DFT results

PET-MAD, harmonic, on a structure that the potential relaxed and DFT didn't predicts that BaPd$_3$Si$_5$ (barium palladium silicide) (#160) has a first phononic band gap edge ratio from a machine-learned interatomic potential (upper/lower, 1 when there is no gap) of 1.04, a zero-point energy from a machine-learned potential of 39.3 meV atom⁻¹ and a vibrational contribution to the entropy at T = 298 K (ML potential) of 267.3 J/(mol K).
r2SCAN+rVV10 gives HgGeSb$_2$ (#122) an E_above_hull of 97 meV atom⁻¹, a cohesive energy of the solid of 2.50 eV atom⁻¹, an electronic density of states at the Fermi level N(E$_F$) of 0.02 per eV per atom, an unrenormalised electronic heat capacity coefficient of 0.24 mJ/(mol K²), a mass per unit volume of 6.92 g/cc and an E$_{form}$ (SOC) of 0.077 eV atom⁻¹.
DFT (r2SCAN) predicts that VRhAs (vanadium rhodium arsenide) (#62) has an entropy of lattice vibrations at 50 K of 5.1 J/(mol K), an entropy of lattice vibrations at 100 K of 23.7 J/(mol K), an entropy of lattice vibrations at 200 K of 61.2 J/(mol K), an entropy of lattice vibrations at 298 K of 87.9 J/(mol K), an entropy of lattice vibrations at 600 K of 138.0 J/(mol K) and an entropy of lattice vibrations at 1000 K of 175.8 J/(mol K).
DFT (r2SCAN) gives Y2RhCuAl4 (Amm2) an E_above_hull of 4 meV atom⁻¹, a cohesive energy of the solid of 4.71 eV atom⁻¹, an electronic density of states at the Fermi level N(E$_F$) of 0.40 per eV per atom, an unrenormalised electronic heat capacity coefficient of 7.52 mJ/(mol K²) and a mass per unit volume of 5.07 g/cc.
DFT (r2SCAN) predicts that TbNiC$_2$ (terbium nickel carbide) (#38) has an E_above_hull of 0.0 meV atom⁻¹, an electronic density of states at the Fermi level N(E$_F$) of 0.28 per eV per atom, an unrenormalised electronic heat capacity coefficient of 2.68 mJ/(mol K²) and a mass per unit volume of 8.24 g/cc.
DFT (r2SCAN) gives the Zr-Nb-W compound ZrNbW$_{14}$ (#65) an E_above_hull of 53 meV atom⁻¹, a cohesive energy of the solid of 7.72 eV atom⁻¹, an electronic density of states at the Fermi level N(E$_F$) of 0.37 per eV per atom, an unrenormalised electronic heat capacity coefficient of 13.8 mJ/(mol K²), a mass per unit volume of 17.58 g/cc and an E$_{form}$ (SOC) of 0.015 eV atom⁻¹.
DFT (r2SCAN) gives Ga2(HPO3)3 (P63/m) a heat capacity at 50 K and constant volume of 37 J/(mol K), a heat capacity at 100 K and constant volume of 97 J/(mol K), a heat capacity at 200 K and constant volume of 185 J/(mol K), a heat capacity at 298 K and constant volume of 243 J/(mol K), a heat capacity at 600 K and constant volume of 337 J/(mol K) and a heat capacity at 1000 K and constant volume of 381 J/(mol K).
DFT (r2SCAN) gives Ag3Sn with Zn on 2 of 18 Ag sites and Al on 3 of 6 Sn sites a volume change on formation from the elements of -3.43 %, a formation energy of -0.0140 eV/atom and an energy above the convex hull of competing phases of 0.0038 eV/atom.
PBEsol+DMFT gives YTiPO (P4/nmm) (on the lattice of YRuPO) a Sommerfeld constant of 4.852 mJ/(mol K²).
r2SCAN+U predicts that NiMn$_3$Am$_4$O$_{12}$ (nickel manganese americium oxide) (#2) has an E_above_hull of 34 meV atom⁻¹, an electronic density of states at the Fermi level N(E$_F$) of 0.02 per eV per atom, an unrenormalised electronic heat capacity coefficient of 1.2 mJ/(mol K²), a mass per unit volume of 9.97 g/cc and an E$_{form}$ (SOC) of -2.643 eV atom⁻¹.
r2SCAN+rVV10 predicts that Hf3NbSe8 (R-3m) has an E_above_hull of 51 meV atom⁻¹, a cohesive energy of the solid of 5.40 eV atom⁻¹, an electronic density of states at the Fermi level N(E$_F$) of 0.19 per eV per atom, an unrenormalised electronic heat capacity coefficient of 5.4 mJ/(mol K²), a mass per unit volume of 6.96 g/cc and an E$_{form}$ (SOC) of -1.359 eV atom⁻¹.
DFT (r2SCAN) predicts that the Y-Ga compound Y$_2$Ga$_5$ (#12) has an E_above_hull of 0.0 meV atom⁻¹, a cohesive energy of the solid of 3.87 eV atom⁻¹, an electronic density of states at the Fermi level N(E$_F$) of 0.24 per eV per atom, an unrenormalised electronic heat capacity coefficient of 3.99 mJ/(mol K²) and a mass per unit volume of 6.22 g/cc.
DFT (r2SCAN) predicts that the Ti-Au-Al compound Ti$_3$Au$_4$Al$_2$ (#164) has an E_above_hull of 85 meV atom⁻¹, a cohesive energy of the solid of 4.33 eV atom⁻¹, an electronic density of states at the Fermi level N(E$_F$) of 0.43 per eV per atom, an unrenormalised electronic heat capacity coefficient of 9.18 mJ/(mol K²), a mass per unit volume of 10.95 g/cc and an E$_{form}$ (SOC) of -0.477 eV atom⁻¹.
PBEsol+DMFT gives Hf6Mo3TlIn2 (Cmmm) a Sommerfeld constant of 18.02 mJ/(mol K²).
DFT (r2SCAN) predicts that the Mn-Pt-Cu compound MnPt$_3$Cu (#63) has an E_above_hull of 32 meV atom⁻¹, a cohesive energy of the solid of 5.24 eV atom⁻¹, an electronic density of states at the Fermi level N(E$_F$) of 0.48 per eV per atom, an unrenormalised electronic heat capacity coefficient of 5.65 mJ/(mol K²), a mass per unit volume of 16.36 g/cc and an E$_{form}$ (SOC) of -0.390 eV atom⁻¹.
DFT (r2SCAN) predicts that CaIr2Ge4 (Pnma) has an E_above_hull of 17 meV atom⁻¹, a cohesive energy of the solid of 5.06 eV atom⁻¹, an electronic density of states at the Fermi level N(E$_F$) of 0.28 per eV per atom, an unrenormalised electronic heat capacity coefficient of 4.55 mJ/(mol K²), a mass per unit volume of 9.86 g/cc and an E$_{form}$ (SOC) of -0.501 eV atom⁻¹.